Simulation summary

According to r2SCAN+rVV10, Ba3CrS5 [P63/mcm, No. 193] has an E_f of -1.9 eV per atom. At the r2SCAN level, BaPd(IO3)4 [P1] shows a vibrational frequency with the highest IR intensity of 707 1/cm, an infrared intensity I_IR of the strongest IR-active phonon of 1761 km/mol, a total infrared absorption intensity of 9655 km/mol and a highest polar longitudinal optical phonon frequency of 816 1/cm. According to r2SCAN+rVV10, Ta (110)/TiO2 (101) (anatase structure) (remark: this method failed a lab check: a work of adhesion's change between two substrates) has an interfacial work of separation of 2.22 J/m^2, a work of adhesion (lesser of the work of separation and twice the metal surface energy) of 2.22 J/m^2 and a contact angle θ of 103 °. At the r2SCAN with HSE06 band edges level, N substituting for O (NO) in BaGa(BO3)F2 [P63/m, No. 176] (under the most favorable growth conditions for the defect) (remark: further charges may be stable) shows a defect formation energy of the +3 charge state for E_F at the valence band edge of 0.24 eV, a defect formation energy of the +2 charge state for E_F at the valence band edge of 0.43 eV, a defect formation energy of the +1 charge state for E_F at the valence band edge of 1.70 eV, a defect formation energy of the 0 charge state for E_F at the valence band edge of 2.85 eV and a defect formation energy of the -1 charge state for E_F at the valence band edge of 6.04 eV. At the r2SCAN+U level, NaLaNiWO6 [P21/m] shows a rate of change of the band gap with pressure of -10.1 meV/GPa, a calculated V(dE_g/dV) of 1.49 eV, a log-log slope of magnetic moment versus volume of 0.00 and a modulus of hydrostatic compression of 147 GPa. According to r2SCAN+rVV10, Ba4Np3S10 [I4/mmm, No. 139] has an E_f of -2.1 eV per atom. At the r2SCAN level, Lu2CTe [P63/mmc, No. 194] shows a hyperbolic bandwidth of 0.03 eV and a mean imaginary part of the interband dielectric function from 800 to 2500 nm of 4.4. According to r2SCAN, C14 Laves phase HoRe2 has a root mean square atomic displacement (Ho, ∥ c, 298 K) of 0.066 angstrom, a Ho RMS displacement ⊥ c at 298 K of 0.067 angstrom, a root mean square atomic displacement (Re, ∥ c, 298 K) of 0.063 angstrom and a Re RMS displacement ⊥ c at 298 K of 0.065 angstrom. At the r2SCAN+rVV10 with HSE06 band edges level, a vacant Se site (VSe) in ordered BaSe0.5S0.5 [R-3m, No. 166] (remark: further charges may be stable) shows an ε(+2/+1) − E_v of 1.65 eV, an E_c − ε(+2/+1) of 1.25 eV, an ε(+1/0) − E_v of 2.87 eV and an E_c − ε(+1/0) of 0.03 eV. According to r2SCAN+rVV10 with HSE06 band edges, F substituting for Se (FSe) in 2H-molybdenum diselenide (under the most favorable growth conditions for the defect) has a defect formation energy of the +1 charge state for E_F at the valence band edge of 0.80 eV, a defect formation energy of the 0 charge state for E_F at the valence band edge of 1.55 eV and a defect formation energy of the -1 charge state for E_F at the valence band edge of 2.91 eV. At the r2SCAN level, NiB4 [R-3m] shows an E_f of 0.0 eV per atom. At the r2SCAN level, CoIr6Zn [C2/m, No. 12] (remark: metallic, and in good metals electrons carry most of the heat) shows a ratio of bulk modulus to shear modulus of 1.95, a longitudinal sound velocity of 5.21 km s⁻¹, a shear sound velocity of 2.87 km s⁻¹, an average elastic wave velocity v_m of 3.20 km s⁻¹, a Debye temperature of 398 K and a glass limit of κ_lat of 1.1 W/m-K. At the r2SCAN level, the Si(2p) photoemission peak of Ag3Sn2Si3P6 [I-43m, No. 217] (reference: silicon, in space group 227) shows a binding energy relative to the valence band maximum of 100.75 eV, a core-level binding energy shift of 1.96 eV, an initial-state contribution to the core-level shift of 1.97 eV and a final-state part of the XPS binding energy shift of -0.01 eV. According to r2SCAN, Ba2AuZn6Ga [C2/m, No. 12] has a reflectivity (450 nm) of 61 %, a reflectivity (550 nm) of 58 %, a reflectivity (633 nm) of 61 % and a reflectivity (650 nm) of 61 %. At the r2SCAN+rVV10 level, CaLaAu2Sb2 [P63/mmc] shows a C11 of 134 GPa, a C12 of 71.8 GPa, a C13 of 37.4 GPa, a C33 of 76.9 GPa and a C44 of 30.3 GPa. According to PBEsol, VAu [P4/nmm] (at 16 GPa) has an atomic volume of 14 Å³ per atom.